Simulation summary

* thallium vanadium iodide TlVI₄ in I4₁/a: r2SCAN+U+rVV10 conventional cell volume (24 atoms) 983.0 Å³
* GeSi₃ in R3m: DFT-PBEsol unit cell volume (hexagonal axes) 249.2 Å³, number of formula units Z 3
* zinc indium selenide ZnIn₂Se₄ in P3m1: rVV10 unit cell volume 193.8 Å³, number of atoms in the cell 7
* MnP-type VS: DFT-PBE unit cell volume (8 atoms) 109.2 Å³
* zinc indium sulfide Zn₂In₂S₅ in R3m: optB86b-vdW conventional cell volume (hexagonal axes) 597.2 Å³, number of atoms in the cell 27, volume per atom 22.12 Å³
* Ti₂MnFe₃ intermetallic in P6₃/mmc: DFT-r2SCAN cell volume V (Z = 2) 162.2 Å³
* omega-phase Ti: DFT-r2SCAN volume of the unit cell (3 atoms) 51.45 Å³, volume per atom 17.15 Å³
* Hf3Al4C6 in R-3m: DFT-r2SCAN volume of the conventional unit cell (hexagonal axes) 464.5 Å³, number of atoms in the cell 39